Calculated properties

Task: estimate the r²SCAN result for LiIrSi in P4/nmm, No. 129.
Answer: volume of the unit cell (6 atoms) 97.56 Å³ and volume per atom 16.26 Å³

Task: estimate the MACE-MPA-0 (machine-learned potential) result for Zr8NiPtGa2 in P422, No. 89.
Answer: unit-cell volume (Z = 1) 240.8 Å³